| formula | symmetry | method | result |
|---|---|---|---|
| ScAlN2 | P4/mmm | PBEsol | cell volume V (4 atoms) 39.79 Å³ |
| AsGa | Cmc2_1 | PET-OMat-S (machine-learned potential) | cell volume V 190.5 Å³; number of atoms in the cell 8 |
| Cl6CrPbTl2 | P-1 | r2SCAN+U+rVV10 | unit cell volume (Z = 1) 280.5 Å³; volume per atom 28.05 Å³ |
| NiPo2 | P-3m1 | r2SCAN | unit-cell volume 77.82 Å³; number of formula units Z 1 |